We ran r²SCAN on yttrium thorium nitride (Y4ThN5) (No. 166) and found that its cell volume (hexagonal axes) is 456.9 Å³ and its number of formula units Z is 3. We ran r²SCAN on Ga5Al2NAs6 (No. 160) and found that its unit cell volume (hexagonal axes) is 888.3 Å³ and its number of atoms in the cell is 42. We ran r²SCAN on potassium indium oxide (K3InO3) (No. 2) and found that its unit cell volume (14 atoms) is 284.6 Å³. We ran PET-OMAD-S (machine-learned potential) on L12 ScAl3 (No. 221) and found that its unit cell volume is 67.45 Å³ and its number of atoms in the cell is 4. We ran r2SCAN+SOC on MgRhCu2 (P4/mmm) and found that its unit cell volume (4 atoms) is 52.91 Å³. We ran r²SCAN on cuprite-type Ag2O (Pn-3m) and found that its unit cell volume is 107.6 Å³ and its number of atoms in the cell is 6. We ran HSE06+D3 on C14H24Pb2 (No. 12) and found that its unit cell volume (Z = 2) is 890.6 Å³ and its volume per atom is 11.13 Å³. We ran PBEsol on tungsten zirconium carbide (WZrC2) (No. 166) and found that its volume of the conventional unit cell (hexagonal axes) is 135.9 Å³ and its number of atoms in the cell is 12. When K3TiCl2F4 (No. 119) is calculated with r2SCAN+U, the cell volume V is 449.4 Å³, the number of atoms in the cell is 20 and the volume per atom is 22.47 Å³. When Cs2OsZnC6N6 (No. 225) is calculated with MACE-MPA-0 (machine-learned potential), the unit cell volume (Z = 4) is 1256 Å³. When CSe2 (No. 64) is calculated with SCAN+rVV10, the cell volume V (Z = 4) is 339.7 Å³. We ran r²SCAN on CdZnSSe (No. 156) and found that its cell volume is 95.41 Å³, its number of atoms in the cell is 4 and its volume per atom is 23.85 Å³. We ran SevenNet-0 (machine-learned potential) on SiSn (No. 44) and found that its unit cell volume is 327.4 Å³ and its number of atoms in the cell is 12. We ran PBE on KB2H7 (I-4) and found that its conventional cell volume is 452.8 Å³ and its number of formula units Z is 4. We ran r2SCAN+D3(BJ) on tungsten molybdenum telluride (WMoTe4) (No. 8) and found that its cell volume V (12 atoms) is 307.7 Å³ and its volume per atom is 25.64 Å³. When the La-Gd-Ru-Sn compound LaGdRu6Sn4 (No. 191) is calculated with MACE-MPA-0 (machine-learned potential), the unit cell volume is 239.5 Å³ and the number of formula units Z is 1.